Simulation summary

crystal  symmetry  system  theory  Eb of one added H atom [eV]  relaxation volume Ω_rel of an interstitial hydrogen atom [Å3]  change in total magnetic moment of the cell on adding one H atom [μB]
NiP2  Pbca  H_{i} center  r2SCAN  -1.08  5.9  0.00